{"compound": "trigonal Ni3Cu5In4", "space_group": "P-3m1", "method": "GGA-PBEsol", "unit cell volume (Z = 1) [Å³]": 168.1}
{"compound": "cubic V", "space_group": "Pm-3n", "method": "r2SCAN+SOC", "unit cell volume [Å³]": 108.0, "number of atoms in the cell": 8, "volume per atom [Å³]": 13.50}
{"compound": "CdI2-type GeI2", "space_group": "P-3m1", "method": "r2SCAN+rVV10", "unit cell volume (Z = 1) [Å³]": 106.7}
{"compound": "fcc Ru", "method": "r²SCAN", "unit cell volume (4 atoms) [Å³]": 54.45}
{"compound": "orthorhombic Ge2ScSb3Se8", "space_group": "C222", "method": "GGA-PBEsol", "unit cell volume (28 atoms) [Å³]": 692.7}
{"compound": "tetragonal SbAlP2", "space_group": "P-4m2", "method": "MACE-MPA-0 (machine-learned potential)", "unit cell volume (Z = 1) [Å³]": 98.65}
{"compound": "cubic Cs2InBiI6", "space_group": "Fm-3m", "method": "DFT-LDA", "unit cell volume [Å³]": 1798, "number of atoms in the cell": 40}
{"compound": "tetragonal BeSiSb2", "space_group": "I-42d", "method": "SevenNet-l3i5+D3(BJ) (machine-learned potential)", "unit cell volume [Å³]": 381.2, "number of formula units Z": 4}
{"compound": "trigonal Ca2FeO3", "space_group": "P-3m1", "method": "HSE", "unit cell volume (Z = 1) [Å³]": 74.15}
{"compound": "monoclinic LiRa3IrO6", "space_group": "C2/c", "method": "r²SCAN", "unit cell volume [Å³]": 731.3, "number of atoms in the cell": 44, "volume per atom [Å³]": 16.62}
{"compound": "cubic Nb7Ru", "space_group": "Im-3m", "method": "rMS-RPBEl", "unit cell volume (16 atoms) [Å³]": 274.8}
{"compound": "tetragonal PrCoGe", "space_group": "P4/nmm", "method": "MACE-MPA-0 (machine-learned potential)", "unit cell volume [Å³]": 122.5, "number of atoms in the cell": 6, "volume per atom [Å³]": 20.41}
{"compound": "monoclinic SnGeSi2O8", "space_group": "C2", "method": "r²SCAN", "unit cell volume [Å³]": 362.3, "number of formula units Z": 2}
{"compound": "orthorhombic Mn5(NH3)2Se5", "space_group": "Imm2", "method": "r2SCAN+rVV10", "unit cell volume (36 atoms) [Å³]": 623.9, "volume per atom [Å³]": 17.33}
{"compound": "hexagonal Cd(OH)Cl", "space_group": "P6_3mc", "method": "r2SCAN+D4", "unit cell volume [Å³]": 118.7, "number of formula units Z": 2}
{"compound": "tetragonal Fe3PtNi3", "space_group": "I4mm", "method": "r²SCAN", "unit cell volume [Å³]": 167.8, "number of atoms in the cell": 14, "volume per atom [Å³]": 11.99}
{"compound": "CuGaSnS4", "space_group": "I-4", "method": "HSE", "unit cell volume (14 atoms) [Å³]": 312.5, "volume per atom [Å³]": 22.32}
{"compound": "orthorhombic La4AuTe3", "space_group": "Cmmm", "method": "r²SCAN", "unit cell volume [Å³]": 535.7, "number of atoms in the cell": 16, "volume per atom [Å³]": 33.48}
{"compound": "rhombohedral Tl2HfBr6", "space_group": "R-3", "method": "r2SCAN+rVV10", "unit cell volume (hexagonal axes) [Å³]": 850.0, "number of atoms in the cell": 27}
{"compound": "rhombohedral SiGe7", "space_group": "R3", "method": "Tersoff (force field)", "unit cell volume (hexagonal axes, 24 atoms) [Å³]": 494.9}
{"compound": "BaTi2N3", "space_group": "Immm", "method": "HSE", "unit cell volume (Z = 2) [Å³]": 157.7}
{"compound": "tetragonal InPtAl5", "space_group": "P4/mmm", "method": "DFT-LDA", "unit cell volume (7 atoms) [Å³]": 124.1}
{"compound": "tetragonal Hg4MnTe4Se", "space_group": "I-4", "method": "r2SCAN+rVV10", "unit cell volume [Å³]": 654.2, "number of atoms in the cell": 20, "volume per atom [Å³]": 32.71}
{"compound": "YN", "space_group": "F-43m", "method": "r²SCAN", "unit cell volume (Z = 4) [Å³]": 146.2}